formula & symmetry & theory & remark & result \\
\hline
Ba2Ru3O8 & C2/m, No. 12 & DFT (PBEsol) & - & volume of the conventional unit cell (Z = 2) 377.9 Å³ \\
TaMoN & P4/nmm, No. 129 & revTPSS & - & volume of the conventional unit cell (Z = 2) 73.50 Å³; volume per atom 12.25 Å³ \\
La2ScSn2 & Immm & PET-OMAD-S (machine-learned potential) & - & volume of the conventional unit cell (Z = 2) 294.4 Å³ \\
Cs3Pb2F11 & I4/mmm & DFT (r2SCAN) & - & volume of the conventional unit cell 721.0 Å³; number of formula units Z 2 \\
wurtzite CdS & P63mc & AM05 & - & volume of the conventional unit cell (4 atoms) 100.2 Å³ \\
Mn2InSn & P4/mmm, No. 123 & rev-vdW-DF2 & not the ground state & volume of the conventional unit cell 68.90 Å³; number of atoms in the cell 4; volume per atom 17.22 Å³ \\
BaCdO2 & P4/mmm, No. 123 & PBE+D3(BJ) & - & volume of the conventional unit cell (Z = 1) 72.49 Å³ \\
TiNbCo6 & P-6m2 & optB86b-vdW & doubtful & volume of the conventional unit cell 91.75 Å³; number of formula units Z 1 \\
Hg2SeS & Cmmm & mBEEF & - & volume of the conventional unit cell 468.7 Å³; number of atoms in the cell 16 \\
Cs2PbZn2O4 & C2/m, No. 12 & DFT (r2SCAN) & - & volume of the conventional unit cell 340.3 Å³; number of formula units Z 2 \\
wurtzite MgTe & P63mc, No. 186 & revPBE+D3(BJ) & - & volume of the conventional unit cell (4 atoms) 129.3 Å³ \\
CaZnGa4O8 & F-43m, No. 216 & DFT (r2SCAN) & - & volume of the conventional unit cell 623.1 Å³; number of atoms in the cell 56 \\
SrPb2SnTe4 & P4/mmm, No. 123 & PET-MAD-S 1.6 (machine-learned potential) & - & volume of the conventional unit cell 280.4 Å³; number of atoms in the cell 8 \\
LaLuS2F2 & C2/m, No. 12 & DFT (PBEsol) & - & volume of the conventional unit cell (24 atoms) 415.0 Å³; volume per atom 17.29 Å³ \\
TiIrCoAl & P4mm, No. 99 & DFT (PBEsol) & - & volume of the conventional unit cell 52.24 Å³; number of formula units Z 1; volume per atom 13.06 Å³ \\
ordered Mg0.5Cd0.5S & Pna21, No. 33 & PET-OMAD-S (machine-learned potential) & - & volume of the conventional unit cell 377.4 Å³; number of atoms in the cell 16 \\
Pd8AgGe2 & C2/m, No. 12 & DFT (r2SCAN) & - & volume of the conventional unit cell (Z = 2) 337.2 Å³ \\
BiNb3O9 & P21/m, No. 11 & DFT (r2SCAN) & - & volume of the conventional unit cell (Z = 2) 334.4 Å³ \\
Sn5Si2C3 & Cm & PET-MAD-S 1.6 (machine-learned potential) & doubtful: it relaxed to a cell whose proportions differ from the given one's by over 8% & volume of the conventional unit cell 405.5 Å³; number of atoms in the cell 20 \\
ε-CoSi & - & PET-OMAD-S (machine-learned potential) & - & volume of the conventional unit cell (Z = 4) 84.30 Å³ \\
BaCuAsF & P4/nmm & PET-MAD-S 1.6 (machine-learned potential) & - & volume of the conventional unit cell 163.8 Å³; number of formula units Z 2 \\
La3Mg2Sn & Cmmm, No. 65 & DFT (r2SCAN) & - & volume of the conventional unit cell (12 atoms) 374.4 Å³ \\
CuNbS2 & P-3m1 & DFT (r2SCAN) & - & volume of the conventional unit cell 136.2 Å³; number of atoms in the cell 8 \\
K2PdPo2 & Immm, No. 71 & r²SCAN+rVV10 & - & volume of the conventional unit cell 340.9 Å³; number of atoms in the cell 10 \\
Sr6CaMn4O13 & P21 & r²SCAN+U & - & volume of the conventional unit cell (Z = 2) 661.9 Å³; volume per atom 13.79 Å³ \\
YNaO2 & C2/m & DFT (PBEsol) & doubtful: it relaxed to a cell whose proportions differ from the given one's by over 8% & volume of the conventional unit cell (Z = 2) 109.3 Å³ \\
Sr2YFeO6 & Fm-3m & HSEsol & not the ground state & volume of the conventional unit cell (Z = 4) 501.1 Å³; volume per atom 12.53 Å³ \\
AuCu2Zn & F222, No. 22 & hybrid DFT (HSE06) & - & volume of the conventional unit cell (Z = 4) 223.2 Å³; volume per atom 13.95 Å³ \\
Ba2FeNbO6 & Pmm2 & TPSS & not the ground state & volume of the conventional unit cell (Z = 1) 135.8 Å³; volume per atom 13.58 Å³ \\
ZrSSe & P3m1, No. 156 & PBE+D3(BJ) & - & volume of the conventional unit cell 69.24 Å³; number of atoms in the cell 3 \\
Sr2Pd2TeSeO12 & C2, No. 5 & MACE-MPA-0 (machine-learned potential) & - & volume of the conventional unit cell 512.2 Å³; number of atoms in the cell 36; volume per atom 14.23 Å³ \\
Y2Zn3 & Cmcm & DFT (PBEsol) & - & volume of the conventional unit cell (Z = 4) 412.4 Å³; volume per atom 20.62 Å³ \\